crystal; space group; system; method; remark; result
interstitial Cu at the GaAs/Ge(110) interface; -; at a coverage of 1.46 × 10¹⁴ atoms cm⁻²; hybrid DFT (HSE06); another sort of site lies lower; "E_seg (from bulk Ge) -0.01 eV; energy of segregation to the interface from within GaAs -0.21 eV; partitioning energy (bulk GaAs minus bulk Ge) 0.21 eV"
Y4Zn2GaAl; R-3m, No. 166; -; DFT (r2SCAN); -; "L* value 80; a* (CIELAB colour) 0.00; yellowness (b*) 1; CIELAB chroma C* 1"
RbLi2PSe4; I-42m; -; r²SCAN+rVV10; -; cell volume per atom 25.4 Å³/atom
Sc2Nb2C3; C2/m, No. 12; -; DFT (r2SCAN); -; ΔH_f -0.74 eV per atom
VMoWSi3C6; P3m1, No. 156; superlattice period 1 + 1; DFT (r2SCAN); -; density of electronic states g(E) within roughly 0.4 eV on either side of the Fermi level 0.407 states/eV per atom
Y7ZrW4N16; P-1, No. 2; -; DFT (r2SCAN); -; net magnetic moment μ 0.00 μ_B/atom
BN(0001) [P6_3/mmc] on a Pd3P2S8(0001) [P-3m1] substrate; -; -; r²SCAN+rVV10 with HSE06 band edges; -; "valence-band offset (BN minus Pd3P2S8) -0.17 eV; conduction-band offset (BN minus Pd3P2S8) 2.83 eV"
AlSnTe3; P-31m, No. 162; -2% (0001) biaxial strain; DFT (LDA); -; lowest q = 0 optical phonon frequency ν_opt (minus sign if imaginary) 28.64 cm⁻¹
Ca2BiI; C2/c, No. 15; -; r²SCAN+rVV10; -; ΔH_f -1.37 eV per atom
SrIn5O8; F-43m, No. 216; -; DFT-PBEsol; -; ΔH_f -1.78 eV per atom
In3ZrF7; P1, No. 1; -; r²SCAN+rVV10; -; B_0 22 GPa
YMg5Ir; Cmcm; 193Ir Mössbauer spectrum; DFT (r2SCAN); -; iridium isomer shift referenced to metallic iridium 1.41 mm/s